DFT results

According to DFT (PBE), hcp Ru (space group P63/mmc) has a unit cell volume of 27.52 Å³ and a number of atoms in the cell of 2.

At the DFT (PBEsol) level, 33R-SiC (space group R3m) shows a unit-cell volume (hexagonal axes, 66 atoms) of 682.1 Å³.

At the r2SCAN+rVV10 level, TlSbSe2 (space group Pm) shows a volume of the unit cell of 117.1 Å³, a number of atoms in the cell of 4 and a volume per atom of 29.27 Å³.

According to r2SCAN+D3(BJ), ScOBr (space group C2/m) has a unit cell volume (24 atoms) of 470.6 Å³ and a volume per atom of 19.61 Å³.